Simulation summary

RPBE predicts that the (11-21) surface of Pd6Ge2P [P-62m] (remark: on the PdP side of (11−21), nearest to Pd) has a DFT-RPBE energy of side-by-side CH4 dissociation products of 1.21 eV.